Computed values

Formula; Space group; Case; Functional; Remark; Result
Ca6AuSb2 (calcium gold antimonide); P-62m; -; r2SCAN+rVV10; -; "single-crystal elastic constant C11 74.4 GPa; single-crystal elastic constant C12 25.2 GPa; single-crystal elastic constant C13 25.3 GPa; single-crystal elastic constant C33 70.2 GPa; single-crystal elastic constant C44 31.5 GPa"
Pd-Pt-Ag compound Pd4PtAg4; I4/mmm; ε_[001] = -1%, uniaxial; HSE06; -; mean atomic volume 16.0 Å³ per atom
O6RbSV; P2_12_12_1; -; r2SCAN; -; "largest squared electromechanical coupling factor for thickness-shear vibration 0.1 %; maximum effective transverse piezoelectric stress constant of a clamped thin film 0.07 C m⁻²; maximum thin-film energy harvesting figure of merit 0.04 GPa"
Hf-Rh-Pd-Ga compound HfRhPdGa; I-4m2; -; r2SCAN; -; ΔEf -0.84 eV atom⁻¹
AsTaTe; Immm; -; HSE06; -; N(E) within ~0.2 eV of EF 0.331 states/eV per atom
RuPt8; I4/mmm; (301) surface, slab: large; RPBE; -; DFT-RPBE CO adsorption energy -1.96 eV
ordered Al0.25Ga0.75PS3Se; P1; -; PET-MAD-S 1.6+D3(BJ) (machine-learned potential); -; mean atomic volume 23.1 Å³ per atom
CsCuO2 (cesium copper oxide); Cmcm; temperature: 600, bands: hse06, carriers: holes, doping: 19; strained cells' stresses (r2SCAN+U); -; AMSET input longitudinal modulus 52 GPa
ScBiO4 (scandium bismuth oxide); C2/c; in the unit cell of YBiO4; PBEsol; -; lowest q = 0 optical phonon frequency ν_opt (minus sign if imaginary) 87.16 1/cm
CaCrO8P2; P-3; -; r2SCAN+U shifted to the HSE06 gap; -; "refractive index perpendicular to the c axis at 589 nm 2.34; c-axis refractive index at 589 nm 2.56"
CN4Si2; Aea2; P substituting for N, 8b position, fractional coordinates 0.03, 0.09, 0.06, equilibrated with the material's decomposition products; r2SCAN with HSE06 band edges; further charges may be stable; "energy of formation for net charge +2 with the electron chemical potential at the VBM 1.68 eV; energy of formation for net charge +1 with the electron chemical potential at the VBM 2.54 eV; energy of formation for net charge 0 with the electron chemical potential at the VBM 3.72 eV"
Nb-V compound NbV2; Fd-3m; -; LDA; -; N(E) within ~0.4 eV of EF 1.322 states/eV per atom